First-principles data

crystal  symmetry  theory  result
AsNa3PSbSr3  P-6, #174  HSE06  unit cell volume 251.1 Å³; number of formula units Z 1
F5FeMn  Cmme, #67  r²SCAN+U  unit cell volume 377.4 Å³; number of atoms in the cell 28; volume per atom 13.48 Å³
Mg2Hf2Pt4SbAs3  C2  SevenNet-l3i5 (machine-learned potential)  unit-cell volume 483.8 Å³; number of formula units Z 2
BrGaI2  C2/m, #12  rVV10  volume of the conventional unit cell 631.6 Å³; number of atoms in the cell 16
AgCsPo  P4/nmm, #129  PBEsol+D3(BJ)-ATM+SOC  cell volume (Z = 2) 204.1 Å³
Si3Sn  P2/m, #10  r2SCAN  unit cell volume 187.2 Å³; number of formula units Z 2
CrNaS4Te  P2/m, #10  PET-OMat-S (machine-learned potential)  conventional cell volume (Z = 1) 167.4 Å³
SiO(SO3)  Pnma  r²SCAN+rVV10  cell volume V 336.0 Å³; number of atoms in the cell 24; volume per atom 14.00 Å³
O4SrY  Cm, #8  PBEsol  unit cell volume 172.8 Å³; number of atoms in the cell 12
FMn  R-3m, #166  HSE06  cell volume V (hexagonal axes) 184.2 Å³; number of atoms in the cell 12; volume per atom 15.35 Å³
SeTeZn2  R3m, #160  PBEsol+D3(BJ)  cell volume (hexagonal axes) 290.0 Å³; number of formula units Z 3
BiPd2  Cmc21, #36  r²SCAN+SOC  conventional cell volume 457.4 Å³; number of atoms in the cell 24